{"compound": "InB3N2As2", "space_group": "Pmm2", "method": "rev-vdW-DF2", "unit cell volume [Å³]": 121.2, "number of formula units Z": 1}
{"compound": "CaBr2", "space_group": "R-3m", "method": "rev-vdW-DF2", "unit cell volume (hexagonal axes) [Å³]": 580.6, "number of atoms in the cell": 18}
{"compound": "Ag2 Co3 Cu2", "space_group": "#107", "method": "MACE-MPA-0 (machine-learned potential)", "unit cell volume [Å³]": 187.4, "number of atoms in the cell": 14, "volume per atom [Å³]": 13.39}
{"compound": "Bi2 In1 O6 Sc1", "space_group": "#146", "method": "MACE-MPA-0 (machine-learned potential)", "unit cell volume (hexagonal axes, Z = 3) [Å³]": 438.3}
{"compound": "Al3 Fe2 Re5 Sb2", "space_group": "#107", "method": "DFT-r2SCAN", "unit cell volume [Å³]": 393.6, "number of atoms in the cell": 24}
{"compound": "Fe4 Mn1 V5", "space_group": "#123", "method": "rVV10", "unit cell volume (Z = 1) [Å³]": 120.4}
{"compound": "cubic Ca₃PCl₃", "method": "DFT-PBEsol", "unit cell volume [Å³]": 177.7, "number of formula units Z": 1}
{"compound": "Ag2 F8 Sr1", "space_group": "#97", "method": "DFT-r2SCAN", "unit cell volume [Å³]": 350.9, "number of atoms in the cell": 22}